CrAgAl2 (P4/mmm) by r2SCAN meta-GGA -> formation energy -0.08 eV per atom
NaScTe2 (R-3m) by MACE-MPA-0 (machine-learned potential) -> elastic constant C44 16.81 GPa, Poisson's ratio (Hill average) 0.232, longitudinal speed of sound in a polycrystal 3.488 km/s, transverse speed of sound in a polycrystal 2.061 km/s, elastic Debye temperature 220.2 K
C4H9NaO7 (P-1) by r2SCAN+rVV10 -> energy above hull 103 meV/atom, cohesive energy 4.45 eV/atom, density 1.68 g/cm³
Ca2PdO4 (Pbam), native Pd interstitial, in equilibrium with the host's decomposition products by r2SCAN with HSE06 band edges -> formation energy with Fermi level at valence band top (charge +2) 1.95 eV, formation energy with Fermi level at valence band top (charge +1) 2.65 eV, formation energy with Fermi level at valence band top (charge 0) 4.12 eV
CaCuTeF (P4/nmm) by PBEsol+SOC -> mean electron effective mass 0.24 electron masses
Y4Ru2Rh (R-3m) by r2SCAN meta-GGA -> plasma frequency 3.85 eV, rms Fermi velocity 4.51 ×10⁵ m/s, resistivity times mean free path 15.8 ×10⁻¹⁶ Ω m², lowest plasma frequency 3.79 eV, highest plasma frequency 3.96 eV, resistivity times mean free path along best axis 14.2 ×10⁻¹⁶ Ω m²
monoclinic Cu2SiS3, uniaxial [001] strain of +3.6%, laterally clamped by r2SCAN meta-GGA (remark: without LO-TO splitting) -> highest zone-center phonon frequency 539 cm⁻¹
barium titanium sulfide (Cc) by r2SCAN meta-GGA -> field gradient Vzz (Ba) 4.73 ×10²¹ V/m², field gradient's asymmetry (Ba) 0.18, quadrupole coupling size (Ba) 27.0 MHz, highest NQR line (Ba) 13.6 MHz, field gradient Vzz (Ti) 2.70 ×10²¹ V/m², field gradient's asymmetry (Ti) 0.83
ScTaN2O (Fmm2) by GGA-PBEsol -> mean electron effective mass 0.64 electron masses
HfZrTa2Si2 (I4mm) by PET-OMat-S (machine-learned potential) -> volume 18.1 Å³ per atom
Ti5Te4 (I4/m) by r2SCAN meta-GGA -> states at Fermi level with spin-orbit coupling 0.52 per eV per atom
MgGa2VO6 (P1) by r2SCAN+U -> elastic constant (C45) -4.5 GPa, elastic constant (C46) -3.7 GPa, elastic constant (C56) -15.8 GPa
PbAs2O6 (P-31m), As vacancy by r2SCAN with HSE06 band edges -> transition level above valence band (-2/-3) 1.42 eV, transition level below conduction band (-2/-3) 2.44 eV, transition level above valence band (-4/-5) 2.06 eV, transition level below conduction band (-4/-5) 1.80 eV
ordered RbNa0.5Li0.5Te (P-4m2) by PET-OMat-S (machine-learned potential) -> lowest optical phonon at the zone centre (negative if imaginary) 48.51 cm⁻¹
CuZn2GaS4 (I-42m), S vacancy, in the growth that favours it most by r2SCAN with HSE06 band edges -> formation energy with Fermi level at valence band top (charge +2) 0.71 eV, formation energy with Fermi level at valence band top (charge +1) 1.59 eV, formation energy with Fermi level at valence band top (charge 0) 2.21 eV, formation energy with Fermi level at valence band top (charge -1) 4.26 eV, formation energy with Fermi level at valence band top (charge -2) 6.74 eV
SiO2(101) [I-42d]/CaMg2Bi2(10-11) by r2SCAN+rVV10 -> shortest distance across 1.97 Å
Ga5N4As (Imm2) by GGA-PBEsol -> lowest optical phonon at the zone centre (negative if imaginary) 80.32 cm⁻¹
WNi4Pt3 (C2/m) by r2SCAN meta-GGA -> elastic constant (C44) 132 GPa, elastic constant (C55) 87.7 GPa, elastic constant (C66) 141 GPa, elastic constant (C15) -43.5 GPa, elastic constant (C25) -2.0 GPa, elastic constant (C35) 12.9 GPa
LaCeRu2Sn2 (Cm) by r2SCAN meta-GGA -> field gradient Vzz (La) 9.26 ×10²¹ V/m², field gradient's asymmetry (La) 0.31, quadrupole coupling size (La) 46.1 MHz, highest NQR line (La) 9.79 MHz
Sc6AsS3 (10-3) surface (P21/m) by r2SCAN meta-GGA -> work function 3.18 eV
ScNb(PO4)2(SO4) (Cc) by r2SCAN meta-GGA -> distance to the next valence band 0.20 eV
SrIrGa2 (Pmmn) by r2SCAN meta-GGA -> absorption of a small sphere in water (400 to 700 nm) 21 μm²/μm³, absorption of a small sphere in water (700 to 1350 nm) 6.0 μm²/μm³
CdGa4As4S (R3m) by r2SCAN meta-GGA -> formation energy -0.52 eV per atom
Ba2TaSnO6 (P4/mmm) by r2SCAN meta-GGA -> volume 14.5 Å³ per atom